DFT results

Task: estimate the r2SCAN+rVV10 with HSE06 band edges result for a SrSe(100)/Mg$_{2}$Si(110) stack.
Answer: valence offset (film less substrate) -2.31 eV and conduction offset (film less substrate) 0.0874 eV

Task: estimate the PET-OMAD-S+D3(BJ) (machine-learned potential) result for ordered In$_{0.8}$Ga$_{0.2}$As (space group Imm2).
Answer: lowest optical phonon at the zone centre (negative if imaginary) 42.53 cm⁻¹, mean lattice thermal conductivity at 300 K 11.13 W/(m K) and mean lattice thermal conductivity at 300 K with a single isotope of each element 11.15 W/(m K)

Task: estimate the r2SCAN with HSE06 band edges result for N on O's site in Al4B6O15 (space group R3) (site 9b at 0.15 0.12 0.86, in the growth that favours it most) (remark: further charges may be stable).
Answer: formation energy with Fermi level in mid gap 2.84 eV

Q: What does HSE06 hybrid DFT give for BaCa$_{2}$O$_{3}$ (space group P$\bar{3}$m1)?
A: The calculated band gap is 3.86 eV.

Task: estimate the r2SCAN meta-GGA result for YRhAl (space group Pnma).
Answer: plasma energy 3.7 eV, root mean square Fermi speed 0.41 ×10⁶ m/s, coupling weighted logarithmic mean phonon energy 13 meV, coupling weighted root mean square phonon energy 17 meV, lambda times mean square phonon energy 160 meV² and phonon energy below which half of lambda lies 13 meV

Q: What does r2SCAN meta-GGA give for CsMgAlF6 (space group Imma)?
A: The bulk modulus is 68 GPa.

Q: What does r2SCAN meta-GGA give for Y$_{3}$HfN$_{4}$ (space group Cmmm)?
A: The superconducting gap is 0.015 meV, the London penetration depth is 46 nm, the coherence length is 9400 nm, the Sommerfeld coefficient with phonon enhancement is 3.6 mJ/(K² mol of formula units), the states of both spins at Fermi level is 0.15 per eV per atom and the plasma energy is 4.9 eV.

Task: estimate the r2SCAN meta-GGA result for NbRh$_{6}$In$_{5}$ (space group Cmmm).
Answer: volume 16.4 Å³ per atom

Q: What does r2SCAN+U give for Sr3Co2NbO9 (space group C2)?
A: The net moment is 0.00 μB per atom.

Task: estimate the MACE-MPA-0+D3(BJ) (machine-learned potential) result for Y$_{2}$AlGaO$_{4}$S$_{2}$ (space group I4mm).
Answer: energy of formation -2.75 eV per atom

Q: What does r2SCAN meta-GGA give for zinc nitride fluoride (space group I$\bar{4}$2d)?
A: The electron Frohlich coupling is 1.37, the electron polaron binding is 54 meV, the electron polaron mass is 0.28 m_e, the hole Frohlich coupling is 4.76, the hole polaron binding is 199 meV and the mean longitudinal polar phonon is 39 meV.

Q: What does r2SCAN meta-GGA give for SrPt8P2 (space group C2/m)?
A: The volume is 16.4 Å³ per atom.

Q: What does r2SCAN+U give for Y$_{2}$MnSbO$_{7}$ (space group Imma)?
A: The electron mass (along a) is 1.1 m_e, the electron mass (along c) is 1.2 m_e and the electron mass (along b) is 1.4 m_e.

Task: estimate the r2SCAN meta-GGA result for Li$_{6}$Pb$_{2}$O$_{7}$ (space group P$\bar{1}$).
Answer: energy above hull 16 meV/atom, cohesive energy 3.99 eV/atom, density 5.53 g/cm³ and formation energy with spin-orbit coupling -1.630 eV/atom

Task: estimate the r2SCAN meta-GGA result for Ti$_{2}$MnIr$_{2}$CuGa$_{2}$ (space group P$\bar{4}$m2).
Answer: lattice constant a 4.230 Å and lattice constant c 6.089 Å

Task: estimate the r2SCAN meta-GGA result for NiAlSi$_{2}$ (space group Cmce) (NSP calculation).
Answer: density 4.33 g/cm³, cohesive energy 4.58 eV/atom and states at Fermi level 0.303 per eV per atom